Simulation summary

Task: estimate the rVV10 result for Hf4VSSe9 [#156].
Answer: unit-cell volume 367.4 Å³ and number of atoms in the cell 15

Task: estimate the DFT-HSE06 result for the mercury zinc sulfide HgZnS2 [#31].
Answer: unit-cell volume (8 atoms) 181.8 Å³ and volume per atom 22.72 Å³

Task: estimate the DFT-r2SCAN result for the calcium cobalt silicide CaCoSi2 [#166].
Answer: unit-cell volume (hexagonal axes) 205.6 Å³, number of formula units Z 3 and volume per atom 17.13 Å³

Q: What does DFT-PBEsol give for intermetallic MgNiIn [#70]?
A: The unit-cell volume (48 atoms) is 813.6 Å³ and the volume per atom is 16.95 Å³.

Q: What does DFT-r2SCAN give for the molybdenum carbide MoC [#156]?
A: The unit-cell volume (Z = 10) is 238.9 Å³.

Task: estimate the DFT-r2SCAN result for W5RuPt4 [P4/mmm].
Answer: unit-cell volume 151.7 Å³, number of formula units Z 1 and volume per atom 15.17 Å³

Task: estimate the PET-MAD-S 1.6 (machine-learned potential) result for intermetallic Sc2Au2In3 [#12].
Answer: unit-cell volume 305.3 Å³, number of formula units Z 2 and volume per atom 21.81 Å³

Q: What does PET-OMAD-S+D3(BJ) (machine-learned potential) give for Al2SbAs [#216]?
A: The unit-cell volume (64 atoms) is 1608 Å³.

Task: estimate the r²SCAN+U result for Na2UF6 [Immm].
Answer: unit-cell volume (18 atoms) 249.7 Å³

Task: estimate the MACE-MPA-0 (machine-learned potential) result for LuBiAl2O6 [Fm-3m].
Answer: unit-cell volume 418.7 Å³, number of atoms in the cell 40 and volume per atom 10.47 Å³

Task: estimate the DFT-PBEsol result for Y2CN2O2 [#164].
Answer: unit-cell volume (Z = 1) 95.62 Å³ and volume per atom 13.66 Å³

Task: estimate the DFT-PBE result for the zirconium tantalum carbide ZrTa2C3 [#164].
Answer: unit-cell volume (6 atoms) 70.29 Å³

Task: estimate the DFT-PBEsol result for the scandium gallium aluminum nitride ScGaAlN3 [#156].
Answer: unit-cell volume 71.98 Å³, number of atoms in the cell 6 and volume per atom 12.00 Å³

Task: estimate the PET-OMat-S (machine-learned potential) result for Nb3N [Pnma].
Answer: unit-cell volume 247.2 Å³ and number of atoms in the cell 16

Task: estimate the DFT-PBEsol result for Pb2GeSi [#21].
Answer: unit-cell volume (8 atoms) 193.3 Å³

Q: What does DFT-r2SCAN give for ScZr3Sn2C2 [P3m1]?
A: The unit-cell volume (Z = 1) is 144.9 Å³ and the volume per atom is 18.11 Å³.

Task: estimate the DFT (LDA) result for the potassium thallium sulfide KTlS [#156].
Answer: unit-cell volume 86.12 Å³ and number of formula units Z 1

Task: estimate the DFT-PBEsol result for intermetallic PtCu2Al [#123].
Answer: unit-cell volume (4 atoms) 51.48 Å³ and volume per atom 12.87 Å³

Q: What does DFT-PBEsol give for β-HgS?
A: The unit-cell volume is 205.0 Å³ and the number of atoms in the cell is 8.

Q: What does DFT-r2SCAN give for Au2ZrSn [P4/mmm]?
A: The unit-cell volume (4 atoms) is 78.76 Å³.

Q: What does rVV10 give for HgB2C8N8 [#164]?
A: The unit-cell volume is 315.2 Å³ and the number of formula units Z is 1.

Task: estimate the DFT-r2SCAN result for the niobium titanium carbide NbTi3C2 [#6].
Answer: unit-cell volume 80.54 Å³, number of atoms in the cell 6 and volume per atom 13.42 Å³

Task: estimate the DFT-HSE06 result for the lanthanum nickel oxide LaNiO3 [#74].
Answer: unit-cell volume (20 atoms) 220.0 Å³

Q: What does DFT-PBEsol give for the cesium magnesium silver sulfide CsMgAgS2 [#67]?
A: The unit-cell volume is 529.0 Å³ and the number of atoms in the cell is 20.